When zinc blende SiGe [F-43m, No. 216] (ε_biax = -2.4% in the (001) plane, all other strains zero) is calculated with Tersoff (force field), the lowest optical phonon at the zone centre (negative if imaginary) is 467.2 cm⁻¹. We ran PET-OMat-S (machine-learned potential) on intermetallic NiCuGa [P3m1, No. 156] and found that its lowest optical phonon at the zone centre (negative if imaginary) is 99.69 cm⁻¹. When SnPbSi₆ (tin lead silicide) [P-42m, No. 111] (using the SnGeSi₆ cell parameters) is calculated with SevenNet-l3i5 (machine-learned potential), the lowest optical phonon at the zone centre (negative if imaginary) is 50.38 cm⁻¹. When ruthenium oxide [P4₂/mnm, No. 136] is calculated with DFT-PBE, the lowest optical phonon at the zone centre (negative if imaginary) is 182.1 cm⁻¹. When intermetallic WTaAl₂ [P4/mmm, No. 123] (using the TiTaAl₂ cell parameters) is calculated with PET-OMAD-S (machine-learned potential), the lowest optical phonon at the zone centre (negative if imaginary) is 79.23 cm⁻¹. We ran MACE-MPA-0 (machine-learned potential) on GaBAsSb [R3m, No. 160] (ε_biax = +2.4% in the (0001) plane, all other strains zero) and found that its lowest optical phonon at the zone centre (negative if imaginary) is 71.15 cm⁻¹. We ran DFT-PBE on CoCu2Al [P4/mmm] and found that its lowest optical phonon at the zone centre (negative if imaginary) is 163.8 cm⁻¹. We ran DFT-PBEsol on GaAl2P2N [I-4m2] and found that its lowest optical phonon at the zone centre (negative if imaginary) is 103.3 cm⁻¹, its mean lattice thermal conductivity at 300 K is 25.84 W/(m K), its lattice thermal conductivity across the c axis at 300 K is 30.08 W/(m K), its lattice thermal conductivity along the c axis at 300 K is 17.36 W/(m K) and its mean lattice thermal conductivity at 300 K with a single isotope of each element is 26.27 W/(m K). We ran PET-OMat-S (machine-learned potential) on intermetallic NiRhAl₂ [P4/mmm, No. 123] and found that its lowest optical phonon at the zone centre (negative if imaginary) is 146.6 cm⁻¹. When cubic potassium cesium antimonide (at a pressure of 6 GPa) is calculated with DFT-PBEsol, the lowest optical phonon at the zone centre (negative if imaginary) is 80.43 cm⁻¹, the mean lattice thermal conductivity at 300 K is 1.681 W/(m K) and the mean lattice thermal conductivity at 300 K with a single isotope of each element is 1.690 W/(m K). We ran DFT-PBEsol on rutile HfO2 [P42/mnm] and found that its lowest optical phonon at the zone centre (negative if imaginary) is 97.04 cm⁻¹, its mean lattice thermal conductivity at 300 K is 23.68 W/(m K), its lattice thermal conductivity across the c axis at 300 K is 19.86 W/(m K), its lattice thermal conductivity along the c axis at 300 K is 31.30 W/(m K) and its mean lattice thermal conductivity at 300 K with a single isotope of each element is 23.80 W/(m K). As measured, HfO2 (phase not stated) has a thermal conductivity of 1.1 W/(m K) (298 K) and a thermal conductivity of 1.67 W/(m K) (311 K). We ran DFT-PBEsol on anatase titania (+1.5% shear, axes [110] and [001]) (remark: doubtful: the differences between the cells may be largely numerical noise or rounding) and found that its lowest optical phonon at the zone centre (negative if imaginary) is 139.7 cm⁻¹. We ran DFT-PBEsol on hexagonal Y2O2S [P-3m1] and found that its lowest optical phonon at the zone centre (negative if imaginary) is 140.7 cm⁻¹, its mean lattice thermal conductivity at 300 K is 15.56 W/(m K), its lattice thermal conductivity across the c axis at 300 K is 17.30 W/(m K), its lattice thermal conductivity along the c axis at 300 K is 12.10 W/(m K) and its mean lattice thermal conductivity at 300 K with a single isotope of each element is 15.63 W/(m K). When AlB2-type titanium diboride [P6/mmm, No. 191] (biaxial ε_∥ = -1%, (0001) plane) is calculated with PET-OMat-S (machine-learned potential), the lowest optical phonon at the zone centre (negative if imaginary) is 509.1 cm⁻¹. We ran DFT-PBEsol on Cd₂HgSSe₂ [I-4m2, No. 119] and found that its lowest optical phonon at the zone centre (negative if imaginary) is 25.65 cm⁻¹. We ran DFT (LDA) on BeTiSi (beryllium titanium silicide) [P6₃/mmc, No. 194] and found that its lowest optical phonon at the zone centre (negative if imaginary) is 251.9 cm⁻¹. We ran PET-OMAD-S (machine-learned potential) on MgPbSnSe₃ (magnesium lead tin selenide) [P3m1, No. 156] and found that its lowest optical phonon at the zone centre (negative if imaginary) is 53.10 cm⁻¹. When NbTa2 [P-3m1] (on the lattice of NbMo2) is calculated with DFT (r2SCAN), the lowest optical phonon at the zone centre (negative if imaginary) is 108.5 cm⁻¹. When B2 MgAg [Pm-3m, No. 221] (ε_biax = +4.5% in the (001) plane, all other strains zero) is calculated with DFT-PBEsol, the lowest optical phonon at the zone centre (negative if imaginary) is 171.5 cm⁻¹, the resistivity from phonons at 300 K (in the basal plane) is 5.344 μΩ cm, the resistivity from phonons at 300 K (along c) is 5.334 μΩ cm, the electron-phonon coupling constant λ is 0.319 and the electrons' mean free path at 300 K is 18.70 nm. In experiments on unstrained MgAg (Pm-3m), the resistivity is 4.873 μΩ cm. When LiBSnO4 [I-4] is calculated with DFT-PBEsol, the lowest optical phonon at the zone centre (negative if imaginary) is 191.2 cm⁻¹, the mean electronic relative permittivity is 3.442, the mean lattice thermal conductivity at 300 K is 8.362 W/(m K), the lattice thermal conductivity across the c axis at 300 K is 8.700 W/(m K), the lattice thermal conductivity along the c axis at 300 K is 7.685 W/(m K) and the mean lattice thermal conductivity at 300 K with a single isotope of each element is 8.570 W/(m K). We ran PET-MAD-S 1.6 (machine-learned potential) on B2NP [P-4m2] and found that its lowest optical phonon at the zone centre (negative if imaginary) is 432.3 cm⁻¹. We ran PET-MAD-S 1.6 (machine-learned potential) on Ta₂VN₃ (tantalum vanadium nitride) [P-6m2, No. 187] and found that its lowest optical phonon at the zone centre (negative if imaginary) is 123.5 cm⁻¹. When intermetallic CoCuAl₂ [Fm-3m, No. 225] is calculated with EAM (force field), the lowest optical phonon at the zone centre (negative if imaginary) is 161.2 cm⁻¹. We ran PET-OMAD-S (machine-learned potential) on CaCuO2 [P4/mmm] and found that its lowest optical phonon at the zone centre (negative if imaginary) is 129.1 cm⁻¹.